Formula, Space group, Case, Method, Maximum first-shell Mn–neighbour separation r_max [angstrom], Mean transverse strain ε_trans [%]
Mn1 Ni5 Rh1 Ta1, "Pmmm, No. 47", under uniaxial strain of -0.8% in the [010] direction, r²SCAN, 2.585, 0.232